First-principles data

Calculations on In2Ga3As2Sb3 (R3m, no. 160) with PET-OMAD-S (machine-learned potential) (remark: without LO-TO splitting) yield a top zone-centre optical mode of 241 cm⁻¹.
With r2SCAN+rVV10, we obtain for the IrNi (10-10) surface (R-3m, no. 166) (4.6 Å slab) a mean density of states in a window of roughly ±0.2 eV centred on E_F of 1.739 states/eV per atom.
Calculations on Mg2TeS (Pm, no. 6) with vdW-DF-cx yield an average volume per atom of 28.3 Å³ per atom.
Calculations on Cs2MoBr6 (Fm-3m, no. 225) with AM05 yield a theoretical bandgap of 0.00 eV.
With HSE06 + spin-orbit coupling, we obtain for positive charge carriers (holes) in Ge5Si11 (P1, no. 1) a Seebeck coefficient S at T = 900 K and doping concentration 1e+18 cm⁻³ of 598 μV K⁻¹, a Seebeck coefficient S at T = 900 K and doping concentration 1e+19 cm⁻³ of 440 μV K⁻¹, a Seebeck coefficient S at T = 900 K and doping concentration 1e+20 cm⁻³ of 249 μV K⁻¹ and a Seebeck coefficient S at T = 900 K and doping concentration 1e+21 cm⁻³ of 81 μV K⁻¹.
Calculations on Ti2Co7 (Fmmm, no. 69) with r2SCAN + spin-orbit coupling yield a total spin magnetisation (μ₀M_spin) of 1.02 T.
With DFT (r2SCAN), we obtain for MgGeTeO6 (P-31c, no. 163) (at 300 kelvin) an a-axis κ_ph within one 100 nm crystallite of 9.4 W/(m·K), a phonon thermal conductivity in the b direction inside one 100 nm grain of 9.4 W/(m·K) and a κ_L along c in a single 100 nm grain of 4.3 W/(m·K).
With DFT (r2SCAN), we obtain for TiTa2Nb2 (C2/m) a Ta NQCC (absolute value) of 184 MHz, a highest ν_NQR(Ta) of 38.5 MHz, a main component V_zz of the EFG tensor at Nb of 0.45 ×10²¹ V/m², an EFG asymmetry parameter η at the Nb site of 0.71, a Nb NQCC (absolute value) of 3.47 MHz and a highest ν_NQR(Nb) of 0.554 MHz.
Calculations on HgPuO4 (P2_1/c, no. 14) with r2SCAN+U yield a magnitude of m_s(Pu) with SOC of 1.70 Bohr magnetons and a total spin mag. moment incl. SO coupling of 1.86 μB per formula unit.
Calculations on CsPaPt2Sb2 (P-3m1, no. 164) with r2SCAN+rVV10 yield a C_abs/V of a small sphere in water (400–700 nm) of 13 μm²/μm³ and a C_abs/V of a small sphere in water (700–1350 nm) of 4.8 μm²/μm³.
Calculations on C17H11NO (P-1, no. 2) with r2SCAN+rVV10 yield an E_above_hull of 231 meV per atom, a cohesive energy of the solid of 5.47 eV atom⁻¹ and a theoretical density of 1.42 g/cm3.
Calculations on Ti3VGa2 (Cmmm, no. 65) with DFT (r2SCAN) yield a shear modulus of elasticity of 63.5 GPa, a Young modulus of 161 GPa, a transverse contraction ratio of 0.27, a theoretical density of 5.92 g/cm3, a bulk modulus B of 117 GPa and an elastic anisotropy index Aᵁ of 1.2.